{"compound": "ZnMo2O5", "space_group": "Immm", "method": "r2SCAN meta-GGA", "max. atomic moment [Bohr magnetons]": 0.41, "magnetisation μ0M [T]": 0.00, "absolute DOS spin polarization at EF [%]": 0.00, "magnetic energy difference ΔE = E_other − EFM (lowest-energy other order) [meV per magnetic atom]": -30}
{"compound": "TaVO5", "space_group": "P21/c", "system": "n-type conduction", "method": "r2SCAN with spin–orbit coupling", "(S²σ/τ)_max at room temperature subject to abs(S) ≥ 100 μV/K [×10¹⁰ W/(m K² s)]": 4.7}
{"compound": "CsKPF6", "space_group": "P3m1", "method": "DFT (PBEsol)", "mean density of states in a window of roughly ±0.2 eV centred on EF [states/eV per atom]": 0.422, "isotropic shear modulus μ (Hill approximation) [GPa]": 6.37, "modulus of elasticity (Hill average) [GPa]": 16.18, "single-crystal elastic constant C11 [GPa]": 32.27, "single-crystal elastic constant C12 [GPa]": 11.62, "single-crystal elastic constant C13 [GPa]": 7.44}
{"compound": "Ca2MgO3", "space_group": "Immm", "method": "r2SCAN with spin–orbit coupling", "SOC-induced valence-band spin splitting [meV]": 0.00, "valence-band linear Rashba/Dresselhaus spin-splitting coefficient [eV Å]": 0.00, "energy separation of the spin-split conduction bands [meV]": 0.00, "linear spin-splitting coefficient of the conduction band [eV Å]": 0.00}
{"compound": "BaZn2Si2", "space_group": "I4/mmm", "method": "HSE06 hybrid DFT", "theoretical band gap [eV]": 0.00}
{"compound": "Sr7Cu16VSi8Se32", "space_group": "P1", "method": "r2SCANh", "ΔEf [eV atom⁻¹]": -0.85}
{"compound": "CsLiTlSb", "space_group": "R3m", "method": "r2SCAN+rVV10", "ΔEf [eV atom⁻¹]": -0.50}
{"compound": "Sc2Fe2In", "space_group": "C2/m", "method": "r2SCAN meta-GGA", "Sc-3d N(EF) per eV per Sc atom": 0.74, "Fe-3d N(EF) per eV per Fe atom": 0.90, "In-5s N(EF) per eV per In atom": 0.026, "In-5p N(EF) per eV per In atom": 0.25}
{"compound": "HfMn2(10-11)", "space_group": "P63/mmc", "system": "HfMn termination above Mn and, on the other side, Hf termination above 2 Mn", "method": "r2SCAN meta-GGA", "mean surface energy γ [J/m2]": 2.29, "tensile surface stress averaged over both faces and all in-plane directions [N/m]": 0.4}
{"compound": "Sr2Ir3CuAs4", "space_group": "P-4m2", "method": "r2SCAN meta-GGA", "CIELAB lightness": 72, "CIE 1976 a* coordinate": 7, "CIELAB b*": 9, "chroma in the CIE L*a*b* colour space": 12}
{"compound": "Ca2IrAuN", "space_group": "P4/mmm", "method": "r2SCAN meta-GGA", "hyperbolic spectral bandwidth Δ(ħω) [eV]": 0.21, "⟨ε2^inter⟩ (800–2500 nm)": 13}
{"compound": "Sr3Si2B6O16", "space_group": "P-1", "method": "r2SCAN meta-GGA", "lattice vibrational free energy at 50 K [meV per atom]": 107, "lattice vibrational free energy at 100 K [meV per atom]": 106, "lattice vibrational free energy at 200 K [meV per atom]": 100, "lattice vibrational free energy at 298 K [meV per atom]": 89, "lattice vibrational free energy at 600 K [meV per atom]": 27, "lattice vibrational free energy at 1000 K [meV per atom]": -105}
{"compound": "Ti2Ni2AlSb", "space_group": "I-42d", "method": "r2SCAN with spin–orbit coupling", "remark": "The undoped crystal's own electrons and holes change the coefficient by 10 μV/K or more up to 10¹⁹ per cm³ at 600 K and up to 10²⁰ at 900 K, and the second set's often at heavier doping and lower temperature too. Those values, of which some even have their sign reversed, hang on the gap, and on giving electrons and holes the same relaxation time. HSE06 gives these bands a gap of 0.79 eV", "undoped electrical conductivity over relaxation time along the a axis at 600 K [×10¹⁸ per Ω m s]": 0.030, "undoped electrical conductivity over relaxation time along the a axis at 900 K [×10¹⁸ per Ω m s]": 0.47, "undoped electrical conductivity over relaxation time along the c axis at 600 K [×10¹⁸ per Ω m s]": 0.027, "undoped electrical conductivity over relaxation time along the c axis at 900 K [×10¹⁸ per Ω m s]": 0.41}
{"compound": "Ba2Fe6O11", "space_group": "Pnnm", "method": "r2SCAN+U", "distance to the convex hull [meV per atom]": 10, "density [g/cm³]": 4.88}
{"compound": "GaAl4Sb5", "space_group": "Imm2", "system": "temperature: 600", "method": "Boltzmann equation in r2SCAN+rVV10", "average κL at 600 K (BTE, r2SCAN) [W m⁻¹ K⁻¹]": 15.41, "lattice thermal conductivity along the least conductive direction at 600 K (BTE, r2SCAN) [W m⁻¹ K⁻¹]": 13.74, "lattice thermal conductivity anisotropy ratio κ_max/κ_min at 600 K (BTE, r2SCAN)": 1.24, "mean phonon Γ/ω at 600 K (r2SCAN BTE) [%]": 0.95}
{"compound": "Zr8O2N3", "space_group": "C2/m", "method": "r2SCAN meta-GGA", "elastic constant C46 [GPa]": 3.7}
{"compound": "SnSiO4", "space_group": "Cmmm", "method": "r2SCAN meta-GGA", "bulk modulus B [GPa]": 260}
{"compound": "Pd2Pt4Bi", "space_group": "C2/m", "method": "r2SCAN meta-GGA", "shear modulus [GPa]": 27.5, "Young's modulus of elasticity [GPa]": 78.7, "ν": 0.43, "density [g/cm³]": 17.3, "bulk modulus −V(∂P/∂V) [GPa]": 185, "universal anisotropy index (5G_V/GR + KV/KR − 6)": 6.8}
{"compound": "Tl3CeF7", "space_group": "Cm", "method": "r2SCAN meta-GGA", "energy spacing of the two uppermost valence bands [eV]": 0.03}
{"compound": "I-42d MgGeAs2(110) on P21/c La2Si2O7(001)", "method": "r2SCAN+rVV10", "ideal work of separation (W_sep) [J/m2]": 0.98, "minimum interfacial distance [Å]": 1.93}
{"compound": "BaAg2GaF8", "space_group": "P-1", "method": "r2SCAN meta-GGA", "mean Bader basin volume V_Bader of Ag [Å³]": 18.1, "mean Bader basin volume V_Bader of Ba [Å³]": 24.8, "mean Bader basin volume V_Bader of Ga [Å³]": 6.5, "mean Bader basin volume V_Bader of F [Å³]": 14.0}
{"compound": "NaLi3TiS4", "space_group": "P-43m", "method": "PBEsol+SOC", "remark": "doubtful", "electron effective mass [m_e]": 1.76}
{"compound": "P4/mbm Hf3Ge2(100) contact to Pbca HfO2(010)", "method": "r2SCAN+rVV10 with HSE06 band edges", "remark": "this method failed a lab check: a barrier's change between two metals on one substrate", "n-type barrier height [eV]": 1.05, "p-type barrier height [eV]": 4.96}
{"compound": "SnGeSe2", "space_group": "P21/c", "system": "neutral Ge-on-Se antisite (next to 2 Ge and 1 Sn), 32-atom cell", "method": "r2SCAN+rVV10", "average nearest-neighbor outward relaxation at the defect site [Å]": 0.006, "maximum atomic displacement in the host lattice [Å]": 0.224}
{"compound": "SrMgAg", "space_group": "P4/nmm", "method": "PET-OMAD-S (machine-learned potential)", "single-crystal elastic constant C44 [GPa]": 17.59, "ν_VRH": 0.295, "isotropic aggregate VP [km s⁻¹]": 3.320, "polycrystalline transverse sound velocity [km s⁻¹]": 1.792, "Debye temperature from elastic constants [K]": 197.3}
{"compound": "Hg3CdO4(211)", "space_group": "P-43m", "method": "r2SCAN meta-GGA", "specific surface energy [J/m2]": 0.39}
{"compound": "layered perovskite Sr2MoO4", "space_group": "I4/mmm", "system": "uniaxial strain ∥ [001]: +1%", "method": "rMGGAC", "mean density of states in a window of roughly ±0.2 eV centred on EF [states/eV per atom]": 0.317}
{"compound": "Gd2O2IBr", "space_group": "P4mm", "method": "r2SCAN+rVV10", "ΔEf [eV atom⁻¹]": -3.10}
{"compound": "MgCdTe2", "space_group": "P-4m2", "method": "AMSET without the carriers' screening of phonons (r2SCAN's bands fitted to HSE06's, with spin-orbit coupling)", "relative contribution of polar optical phonons to electron scattering in the pure crystal at 900 K [%]": 95, "n-type power factor anisotropy at 900 K (AMSET, best-axis peak over worst-axis value at the same doping)": 1.1, "peak n-type thermoelectric power factor S²σ at 900 K along the most favorable axis, from AMSET [μW/(cm K²)]": 4.8, "electrical conductivity at an electron concentration of 10¹⁹ cm⁻³ and 900 K (AMSET) [S/cm]": 89, "AMSET-calculated mobility at 900 K for an electron concentration of 10¹⁹ cm⁻³ [cm²/Vs]": 55}
{"compound": "Cs3KTc2O8", "space_group": "C2/m", "method": "r2SCAN meta-GGA", "energy separation between the spin-up and spin-down valence band maxima [eV]": 3.39, "absolute difference between majority- and minority-spin CBM energies [eV]": 0.40}
{"compound": "AgMg2AlTe4", "space_group": "I-42m", "method": "HSE06 hybrid DFT", "κph(300 K) along a from HSE06 Boltzmann transport calculations [W m⁻¹ K⁻¹]": 2.96, "lattice thermal conductivity along the b axis at room temperature from the Boltzmann transport equation with HSE06 [W m⁻¹ K⁻¹]": 2.96, "BTE-predicted c-direction phonon thermal conductivity κph at room temperature in HSE06 [W m⁻¹ K⁻¹]": 3.13, "phonon mean free path at 50% cumulative lattice thermal conductivity at room temperature (BTE, HSE06) [nm]": 105.8, "average lattice thermal conductivity without isotope scattering at room temperature from the Boltzmann transport equation using HSE06 [W m⁻¹ K⁻¹]": 3.05, "4-phonon scattering normalised by total scattering for heat-transporting modes at room temperature (phonon Boltzmann equation, HSE06 hybrid DFT) [%]": 21.9}
{"compound": "Ni2RhPt", "space_group": "I-4m2", "method": "r2SCAN meta-GGA", "remark": "metallic, and in good metals electrons carry most of the heat", "Pugh's ductility index (B/G)": 2.39, "longitudinal wave speed cL [km s⁻¹]": 5.22, "shear sound velocity [km s⁻¹]": 2.70, "mean sound velocity vm [km s⁻¹]": 3.03, "Debye temp. [K]": 385, "minimal lattice thermal conductivity (k_min) [W m⁻¹ K⁻¹]": 1.1}